V5Se4 (I4/m, tetragonal), at 8 GPa | PBEsol+DMFT | electronic specific heat coefficient Cel/T 20.214 mJ/(mol K²)